Simulation summary

Compound	Symmetry	Functional	Result
PdPtSi2	Pmn2_1	r2SCAN meta-GGA	volume of the unit cell 119.4 Å³; number of atoms in the cell 8
L12 Pt3In	Pm-3m	vdW-DF-C09	volume of the unit cell (4 atoms) 64.40 Å³
InGaZnO4	Imma	optB88-vdW+U	volume of the unit cell (Z = 4) 324.4 Å³
ScPdGe	P-62m	r2SCAN meta-GGA	volume of the unit cell (Z = 3) 153.8 Å³; volume per atom 17.09 Å³
La3Pb2Pd3	P6_3/mcm	DFT (PBEsol)	volume of the unit cell (Z = 2) 408.3 Å³
MgBeSi2P4	Pc	HSE06 hybrid DFT	volume of the unit cell (16 atoms) 299.0 Å³
Nb6Pd7	R-3m	HSE06 hybrid DFT	volume of the unit cell (hexagonal axes, 39 atoms) 633.6 Å³
NbSe2Te2W	P3m1	PBE+D3(BJ)	volume of the unit cell (6 atoms) 136.2 Å³
BMoW	Cmcm	HSE06 hybrid DFT	volume of the unit cell (12 atoms) 144.9 Å³
MnPd4Sb	C2/m	r2SCAN meta-GGA	volume of the unit cell 189.8 Å³; number of formula units Z 2; volume per atom 15.82 Å³
alpha-Sn2P2O7	P21/c	SevenNet-0 (machine-learned potential)	volume of the unit cell (Z = 2) 355.3 Å³; volume per atom 16.15 Å³
Ge3Sn2	R-3m	PET-OMat-S (machine-learned potential)	volume of the unit cell (hexagonal axes) 865.0 Å³; number of formula units Z 6
Sb4Sr5V	C2	r2SCAN meta-GGA	volume of the unit cell 4030 Å³; number of formula units Z 12
CdScTa	Fmm2	PET-OMat-S (machine-learned potential)	volume of the unit cell 244.9 Å³; number of formula units Z 4; volume per atom 20.41 Å³
RhSn2	Fm-3m	DFT (PBEsol)	volume of the unit cell (12 atoms) 252.4 Å³
Ba3InO	Imma	r2SCAN meta-GGA	volume of the unit cell (Z = 4) 667.8 Å³